Calculated properties

At the r2SCAN meta-GGA level, Rh3ErB2 in P6/mmm, no. 191 shows an elastic shear modulus of 115 GPa, a Young modulus of 297 GPa, a Poisson's ratio σ of 0.29, a volumetric mass density of 10.6 g cm⁻³, a bulk modulus of 230 GPa and a universal elastic anisotropy (A_U) of 0.21.

At the r2SCAN meta-GGA level, Ca2Cu4Si3P in P4mm shows a nearest-neighbour Si–P distance of 2.31 Å, a shortest Si–Si bond length of 2.36 Å, a nearest-neighbour Cu–Si distance of 2.37 Å, a nearest-neighbour Ca–P distance of 3.03 Å and a nearest-neighbour Ca–Si distance of 3.06 Å.